DFT results

At the r2SCAN+rVV10 level, cobalt iridium telluride (Co3IrTe8) (No. 12) shows a Fermi-level DOS projected onto Co 3d orbitals (per eV per Co atom) of 0.47, a Fermi-level DOS projected onto Ir 5d orbitals (per eV per Ir atom) of 0.44, a Fermi-level DOS projected onto Te 5s orbitals (per eV per Te atom) of 0.012 and a Fermi-level DOS projected onto Te 5p orbitals (per eV per Te atom) of 0.42.
According to r2SCAN meta-GGA, ScIr2Ga intermetallic (No. 225) has a Fermi-level DOS projected onto Sc 3d orbitals (per eV per Sc atom) of 0.049, a Fermi-level DOS projected onto Ir 5d orbitals (per eV per Ir atom) of 0.12, a Fermi-level DOS projected onto Ga 4s orbitals (per eV per Ga atom) of 0.001 and a Fermi-level DOS projected onto Ga 4p orbitals (per eV per Ga atom) of 0.031.
At the r2SCAN meta-GGA level, Ta4Nb4W intermetallic (No. 139) shows a Fermi-level DOS projected onto Ta 5d orbitals (per eV per Ta atom) of 0.94, a Fermi-level DOS projected onto Nb 4d orbitals (per eV per Nb atom) of 1.02 and a Fermi-level DOS projected onto W 5d orbitals (per eV per W atom) of 0.77.
At the r2SCAN+rVV10 level, Ba2BiSbTe5 (Cmc21) shows a Fermi-level DOS projected onto Ba 5d orbitals (per eV per Ba atom) of 0.025, a Fermi-level DOS projected onto Bi 6s orbitals (per eV per Bi atom) of 0.001, a Fermi-level DOS projected onto Bi 6p orbitals (per eV per Bi atom) of 0.13, a Fermi-level DOS projected onto Sb 5s orbitals (per eV per Sb atom) of 0.035, a Fermi-level DOS projected onto Sb 5p orbitals (per eV per Sb atom) of 0.12 and a Fermi-level DOS projected onto Te 5s orbitals (per eV per Te atom) of 0.006.
According to r2SCAN meta-GGA, Zr5Mn intermetallic (No. 12) has a Fermi-level DOS projected onto Zr 4d orbitals (per eV per Zr atom) of 1.19 and a Fermi-level DOS projected onto Mn 3d orbitals (per eV per Mn atom) of 0.91.
At the r2SCAN meta-GGA level, Sc2Pd9Pt intermetallic (No. 123) shows a Fermi-level DOS projected onto Sc 3d orbitals (per eV per Sc atom) of 0.20, a Fermi-level DOS projected onto Pd 4d orbitals (per eV per Pd atom) of 0.66 and a Fermi-level DOS projected onto Pt 5d orbitals (per eV per Pt atom) of 0.85.
At the r2SCAN meta-GGA level, Ti4GaSbN2 (No. 187) shows a Fermi-level DOS projected onto Ti 3d orbitals (per eV per Ti atom) of 1.28, a Fermi-level DOS projected onto Ga 4s orbitals (per eV per Ga atom) of 0.031, a Fermi-level DOS projected onto Ga 4p orbitals (per eV per Ga atom) of 0.26, a Fermi-level DOS projected onto Sb 5s orbitals (per eV per Sb atom) of 0.030, a Fermi-level DOS projected onto Sb 5p orbitals (per eV per Sb atom) of 0.53 and a Fermi-level DOS projected onto N 2p orbitals (per eV per N atom) of 0.074.
According to r2SCAN meta-GGA, Sr2Pd6GeBi (C2/m) has a Fermi-level DOS projected onto Sr 4d orbitals (per eV per Sr atom) of 0.19, a Fermi-level DOS projected onto Pd 4d orbitals (per eV per Pd atom) of 0.28, a Fermi-level DOS projected onto Ge 4s orbitals (per eV per Ge atom) of 0.020, a Fermi-level DOS projected onto Ge 4p orbitals (per eV per Ge atom) of 0.55, a Fermi-level DOS projected onto Bi 6s orbitals (per eV per Bi atom) of 0.029 and a Fermi-level DOS projected onto Bi 6p orbitals (per eV per Bi atom) of 0.78.
At the r2SCAN meta-GGA level, zirconium titanium platinum nitride (Zr2TiPtN) (No. 123) shows a Fermi-level DOS projected onto Zr 4d orbitals (per eV per Zr atom) of 0.57, a Fermi-level DOS projected onto Ti 3d orbitals (per eV per Ti atom) of 0.98, a Fermi-level DOS projected onto Pt 5d orbitals (per eV per Pt atom) of 0.30 and a Fermi-level DOS projected onto N 2p orbitals (per eV per N atom) of 0.027.
According to r2SCAN meta-GGA, Ti4CoGa intermetallic (No. 124) has a Fermi-level DOS projected onto Ti 3d orbitals (per eV per Ti atom) of 1.34, a Fermi-level DOS projected onto Co 3d orbitals (per eV per Co atom) of 0.65, a Fermi-level DOS projected onto Ga 4s orbitals (per eV per Ga atom) of 0.024 and a Fermi-level DOS projected onto Ga 4p orbitals (per eV per Ga atom) of 0.33.
According to r2SCAN meta-GGA, LaPtSn3 (P21/m) has a Fermi-level DOS projected onto La 5d orbitals (per eV per La atom) of 0.32, a Fermi-level DOS projected onto La 4f orbitals (per eV per La atom) of 0.11, a Fermi-level DOS projected onto Pt 5d orbitals (per eV per Pt atom) of 0.18, a Fermi-level DOS projected onto Sn 5s orbitals (per eV per Sn atom) of 0.052 and a Fermi-level DOS projected onto Sn 5p orbitals (per eV per Sn atom) of 0.26.
According to r2SCAN+U+rVV10, Cs2AgCuBr4Cl2 (No. 139) has a Fermi-level DOS projected onto Ag 4d orbitals (per eV per Ag atom) of 0.16, a Fermi-level DOS projected onto Cu 3d orbitals (per eV per Cu atom) of 0.11, a Fermi-level DOS projected onto Br 4p orbitals (per eV per Br atom) of 0.089 and a Fermi-level DOS projected onto Cl 3p orbitals (per eV per Cl atom) of 0.11.
At the r2SCAN meta-GGA level, Hf2Ni3Au (P4mm) shows a Fermi-level DOS projected onto Hf 5d orbitals (per eV per Hf atom) of 0.37, a Fermi-level DOS projected onto Ni 3d orbitals (per eV per Ni atom) of 0.28 and a Fermi-level DOS projected onto Au 5d orbitals (per eV per Au atom) of 0.032.
At the r2SCAN meta-GGA level, In2Sn (R-3m) shows a Fermi-level DOS projected onto In 5s orbitals (per eV per In atom) of 0.085, a Fermi-level DOS projected onto In 5p orbitals (per eV per In atom) of 0.29, a Fermi-level DOS projected onto Sn 5s orbitals (per eV per Sn atom) of 0.053 and a Fermi-level DOS projected onto Sn 5p orbitals (per eV per Sn atom) of 0.34.
According to r2SCAN meta-GGA, LaZn9In2 (R-3m) has a Fermi-level DOS projected onto La 5d orbitals (per eV per La atom) of 0.75, a Fermi-level DOS projected onto La 4f orbitals (per eV per La atom) of 0.13, a Fermi-level DOS projected onto Zn 3d orbitals (per eV per Zn atom) of 0.008, a Fermi-level DOS projected onto In 5s orbitals (per eV per In atom) of 0.13 and a Fermi-level DOS projected onto In 5p orbitals (per eV per In atom) of 0.25.
At the r2SCAN meta-GGA level, cobalt zinc germanide (Co6Zn5Ge) (No. 10) shows a Fermi-level DOS projected onto Co 3d orbitals (per eV per Co atom) of 0.32, a Fermi-level DOS projected onto Zn 3d orbitals (per eV per Zn atom) of 0.009, a Fermi-level DOS projected onto Ge 4s orbitals (per eV per Ge atom) of 0.043 and a Fermi-level DOS projected onto Ge 4p orbitals (per eV per Ge atom) of 0.25.